Calculated properties

Formula; Symmetry; Case; Functional; Remark; Result
CaAu2F8; P4/mcc; -; DFT-r2SCAN; -; "single-axis rms displacement u_rms (Ca, 0 K) 0.049 angstrom; single-axis rms displacement u_rms (Au, 0 K) 0.035 angstrom; single-axis rms displacement u_rms (F, 0 K) 0.069 angstrom"
tetragonal SrLu2S2H4; No. 139; -0.5% strain applied along the [100] axis; DFT-r2SCAN; -; calculated bandgap energy 0.64 eV
melt-quenched amorphous W0.75Cu0.15Hf0.1; -; -; DFT-r2SCAN; a learned potential made the glass; "mass density (ρ) 16.88 g/cm3; average number of nearest neighbors per atom 12.6; average nearest-neighbor bond length 2.863 angstrom; ΔEf 0.367 eV per atom"
cubic MgPtAgIn; No. 216; -; DFT-r2SCAN; metallic, and in good metals electrons carry most of the heat; "electronic thermal conductivity κe at room temperature estimated using the Wiedemann-Franz law 97 W/m-K; Pugh's ductility index (B/G) 3.58; longitudinal wave velocity 3.89 km s⁻¹; transverse wave speed cT 1.75 km s⁻¹; average sound velocity 1.98 km s⁻¹; θD 227 K; glass limit of κ_lat 0.61 W/m-K"
orthorhombic CaTi5O11; No. 62; -; DFT-r2SCAN; -; incompressibility 178 GPa
C11H9N3O2S; P21; -; r2SCAN+rVV10; -; "avg. Bader vol. (C) 10.8 Å3; avg. Bader vol. (H) 6.0 Å3; avg. Bader vol. (O) 15.3 Å3; avg. Bader vol. (N) 11.4 Å3; avg. Bader vol. (S) 25.9 Å3"
CrCo3Te4; P-43m; -; DFT-r2SCAN; doubtful; formation energy from the elements 0.01 eV per atom
tetragonal Ti3Pb; No. 139; -; PET-OMAD-S (machine-learned potential); -; "Hill shear modulus 43.48 GPa; VRH Young's modulus 115.1 GPa; elastic stiffness coefficient c11 142.3 GPa; elastic stiffness coefficient c12 116.2 GPa; elastic stiffness coefficient c13 74.94 GPa; elastic stiffness coefficient c33 161.6 GPa"
Ca2ScRuO6; Fm-3m; -; DFT-HSE06; not the ground state; calculated bandgap energy 1.80 eV
Fe5Co2; C2/m; -; DFT-r2SCAN; -; magnetization M 2.45 μ_B/atom
Ag6Zn2Ga3; R-3m; -; DFT-r2SCAN; -; formation energy from the elements 0.02 eV per atom
tetragonal La2Rh3AuAs4; No. 115; -; DFT-r2SCAN; -; DOS(EF) 0.48 per eV per atom